r²SCAN+rVV10 predicts that Mn2PtS6 (C2/m) has a largest sphere-integrated spin magnetic moment of 3.02 Bohr magnetons.
DFT-r2SCAN predicts that SrAu2Al5 (Immm, #71) has a superconducting pairing gap of 0.018 meV, a London magnetic penetration depth of 47 nm, a superconducting coherence length of 7000 nm, a Sommerfeld constant γ including the electron-phonon factor (1 + λ) of 6.8 mJ/(K² mol of formula units), a N_↑(EF) + N_↓(EF) of 0.27 per eV per atom and a plasma energy ħω_p of 4.9 eV.
WC gives Sn4Pb (P-3m1) a lowest optical-branch frequency at the BZ center (negative for an imaginary mode) of 10.82 cm-1.
HSE12 predicts that MgIn2ZrN4 (I-42m) has a lowest optical-branch frequency at the BZ center (negative for an imaginary mode) of 140.2 cm-1.
DFT-r2SCAN gives Au4InSnBi2 (Imma, #74) a tin 5s occupation number per atom of 1.7, a barycentre of the filled part of the Sn 5s band referenced to the Fermi energy of -7.12 eV, a tin 5p occupation number per atom of 2.6, a barycentre of the filled part of the Sn 5p band referenced to the Fermi energy of -3.43 eV, a bismuth 6s occupation number per atom of 1.9 and a barycentre of the filled part of the Bi 6s band referenced to the Fermi energy of -10.99 eV.
DFT-r2SCAN gives WMoRhPt (Pmmm, #47) a CIE L* of 83, a CIE 1976 a* coordinate of -1, a CIELAB b* (+ yellow, − blue) of 1 and a chroma in the CIE L*a*b* colour space of 1.
DFT-r2SCAN predicts that La2NiCuC (P4/mmm) has a volume-specific absorption cross-section σ_abs/V of a small sphere in H₂O (400–700 nm) of 23 μm²/μm³ and a volume-specific absorption cross-section σ_abs/V of a small sphere in H₂O (700–1350 nm) of 7.3 μm²/μm³.
DFT-r2SCAN gives LiGaSiF6 (P312, #149) a m*_DOS (electrons) of 2.4 m₀, a 300 K effective density of conduction-band states NC of 9.4e+19 per cm³, a CB1–CB2 separation of 0.97 eV, a mh* of 1.6 m₀, a mdh* of 2.5 m₀ and a valence-band effective DOS at 300 K of 1e+20 per cm³.
DFT-PBEsol gives stannite Cu2CdGeSe4 (-1% isotropic strain within the (001) plane) an E(ε) − E(0) of 1.161 meV/atom.
DFT-r2SCAN predicts that PbS2 (I4/mcm, #140) (uniaxial [100] strain of +1.2%) has an E(ε) − E(0) of 0.388 meV/atom and a uniaxial stress (tension positive) of 0.436 GPa.
r²SCAN+rVV10 shifted to the HSE06 gap gives ZnPaCl6 (C2/m, #12) a lowest photon energy with direct absorption coefficient α_dir ≥ 1 μm⁻¹ of 4.60 eV, a calculated E_onset − Eg of 1.59 eV, a lowest photon energy with direct absorption coefficient α_dir ≥ 10 μm⁻¹ of 6.12 eV, an absorption coefficient at 589 nm from direct transitions of 0.00 per μm and an ideal PCE at 0.5 μm absorber thickness (direct transitions only) of 0.7 %.
PBEsol+DMFT at 600 K gives K3SrNb2Mo2O12 (Fdd2, #43) (double counting: following, bands: pbesol, kelvin: 600) a magnetic-ion contribution to the states at the poorer edge of the DMFT gap (0 if there is no gap or a wide band sets it) of 0.00 %.
r²SCAN+rVV10 with HSE06 band edges predicts that cubic BaZrO3(110) on a cubic ZrOS(110) substrate has a valence band offset of the film with respect to the substrate of -1.42 eV and a conduction band offset of the film with respect to the substrate of -0.222 eV.
DFT-r2SCAN gives CaCoNiSi2 (I-4m2, #119) an average energy of a set of vacancies of 2.09 eV.
DFT-r2SCAN predicts that Sc3Hf5N8 (R-3m, #166) has an average net Bader charge per Sc atom of 1.76 e, an average net Bader charge per Hf atom of 2.11 e and an average net Bader charge per N atom of -1.98 e.
DFT-r2SCAN predicts that W2B (I4/mcm) (-1.5% biaxial strain in the (110) plane) has an a of 5.553 Å, a lattice parameter c of 4.686 Å, a crystal density of 17.41 g/cm3, an average distance from each atom to its closest neighbor of 2.362 Å, a smallest first-neighbour distance of boron of 2.343 Å and a largest B–ligand distance in the first coordination shell of 2.390 Å. As measured, unstrained W2B (I4/mcm) has a density of 17.13 g/cm³ (X-ray density). As measured, unstrained W2B (γ, tetragonal, I4/mcm) has a = 5.564, c = 4.74 Å.
r²SCAN+rVV10 predicts that KNaSnBr6 (P-31c, #163) has a formation energy relative to the convex hull of 43 meV/atom, a cohesive energy (E_coh) of 2.85 eV atom⁻¹, a crystal density of 3.61 g/cm3 and a formation energy E_f calculated with spin–orbit coupling (SOC) of -1.248 eV atom⁻¹.
r²SCAN+rVV10 predicts that TlP2 (P21/c, #14) has a formation energy relative to the convex hull of 7 meV/atom, a cohesive energy (E_coh) of 3.20 eV atom⁻¹, a crystal density of 5.82 g/cm3 and a formation energy E_f calculated with spin–orbit coupling (SOC) of -0.022 eV atom⁻¹.
HSE06 + spin-orbit coupling predicts that hole-type charge carriers in LaTiNbO6 (C2, #5) has a thermopower S with 1e+18 carriers/cm³ at 900 K of 842 μV/K, a thermopower S with 1e+19 carriers/cm³ at 900 K of 644 μV/K, a thermopower S with 1e+20 carriers/cm³ at 900 K of 446 μV/K and a thermopower S with 1e+21 carriers/cm³ at 900 K of 252 μV/K.
DFT-r2SCAN predicts that LaCuGa2Al (I-4m2, #119) has an interband imaginary permittivity ε″ at 3 eV of 17 and an interband imaginary permittivity ε″ at 5 eV of 10.
DFT-r2SCAN gives SrCuAu11 (C2/m, #12) a minimum copper–gold bond distance d_min of 2.65 Å, a nearest-neighbour spacing d(Au–Au) of 2.76 Å and a minimum strontium–gold bond distance d_min of 3.26 Å.
DFT-r2SCAN predicts that TiVAs2 (P-3m1) has a total magnetic moment per atom of 0.00 Bohr magnetons per atom.
vdW-DF2 predicts that Na2MgSiTe4 (I-42m) has an average electron effective mass of 0.35 m₀.
DFT-r2SCAN gives melt-quenched amorphous Si20.8Al19.2O39N21 (remark: a learned potential made the glass) an ε(0) of 7.399.
DFT-r2SCAN predicts that a randomly substituted solid solution of In0.75Gd1.25O3 (Ia-3, #206) has a heat of formation of -2.97 eV atom⁻¹.
r²SCAN+rVV10 predicts that C49 ZrSi2(010) on cubic LiBr(100) has a shortest film–substrate distance of 2.96 Å.
r²SCAN+rVV10 gives Tl2YNpSe4 (P2/m) a formation energy relative to the convex hull of 3 meV/atom, a cohesive energy (E_coh) of 4.58 eV atom⁻¹, a crystal density of 7.44 g/cm3 and a formation energy E_f calculated with spin–orbit coupling (SOC) of -1.423 eV atom⁻¹.
r²SCAN+rVV10 gives I4/mcm Mo5Si3(110) on P-4m2 AlInP2(112) [zincblende (110)] a shortest film–substrate distance of 2.28 Å and an interface dipole potential of -0.33 eV.
DFT-r2SCAN predicts that LuB12H12 (C2/c) has an average electron effective mass of 1.40 m₀.
DFT-r2SCAN predicts that Sc7C2Cl10 (C2/m, #12) has a shear modulus μ of 25.5 GPa, an elastic modulus (E) of 61.6 GPa, a Poisson ratio (ν) of 0.21, a crystal density of 2.97 g/cm3, an incompressibility K of 33.7 GPa and a Ranganathan–Ostoja-Starzewski anisotropy index of 0.71.
DFT-r2SCAN predicts that Ta2AlC on AlGaN2(000-1) has an interfacial energy of -1.82 J m-2.
DFT-r2SCAN gives Y3Zn4Ga2 (C2/m, #12) a C44 of 64.2 GPa, a C55 of 41.3 GPa, a C66 of 64.7 GPa, a C15 of -19.4 GPa, a C25 of 6.8 GPa and a C35 of -21.1 GPa.